DFT results

r²SCAN gives ZnGaAlSe4 [I-4, tetragonal] a wavenumber of the highest-lying longitudinal polar phonon of 382 1/cm.
r²SCAN predicts that ZnCN2 [R-3m] has a wavenumber of the highest-lying longitudinal polar phonon of 2247 1/cm.